| Formula | Symmetry | Case | Functional | Remark | Result |
|---|---|---|---|---|---|
| PtIrBaO₆ | P312 | - | r2SCAN+rVV10 | doubtful: the gap is so narrow that the bands may be crossed or inverted | calculated E_g 0.13 eV |
| Zn₃Ag₇ | C2/m | - | PET-OMat-S (machine-learned potential) | - | bulk elastic modulus 85 GPa |
| LiEu₂CN₂I₃ | Fd-3m | - | HSE | - | calculated E_g 3.26 eV |
| InNi₂PdSb | P3m1 | under 5 GPa pressure | mBEEF | - | calculated E_g 0.00 eV |
| AgV₂La | Cmcm | - | r²SCAN | - | magnetic moment 0.02 μ_B/atom |
| Mn2Ni2IrPtAl2 | P-4m2 | - | r²SCAN | - | Ir–Al nearest-neighbor distance 2.57 Å; Ni–Al nearest-neighbor distance 2.57 Å; Mn–Ni nearest-neighbor distance 2.58 Å; Mn–Pt nearest-neighbor distance 2.59 Å |
| Nb3Sn on AlGaN2(000-1) | - | - | r²SCAN | - | interface energy per unit area 0.58 J/m² |
| InGdTeSe | R3m | - | r2SCAN+rVV10 | - | electron effective mass 1.10 m₀ |
| Pa₂N₃F | P4₂/mcm | - | SCAN | - | cell volume per atom 13.5 Å3/atom |
| CoZrLiGe | F-43m | neutral Co-on-Li antisite, calculated in a cell of 32 atoms | GGA-PBEsol | - | M_tot per cell 2.001 μ_B; maximum local spin moment 1.305 μ_B |
| Cu₂BeSiTe₄ | I-42m | - | MACE-MPA-0 (machine-learned potential) | - | Voigt–Reuss–Hill shear modulus 24.53 GPa; Young's modulus (Voigt–Reuss–Hill average) 64.05 GPa; elastic tensor component C11 77.85 GPa; elastic tensor component C12 43.99 GPa; elastic tensor component C13 42.83 GPa; elastic tensor component C33 78.99 GPa |
| Bi₄Cu₃La₃ | I-43d | vanadium substituting for Cu, growth conditions giving the lowest defect formation energy | r2SCAN+rVV10 with HSE06 band edges | further charges may be stable | charge-state 0 formation energy (E_F at the VB maximum) 1.67 eV; charge-state -1 formation energy (E_F at the VB maximum) 1.84 eV; charge-state -2 formation energy (E_F at the VB maximum) 2.87 eV |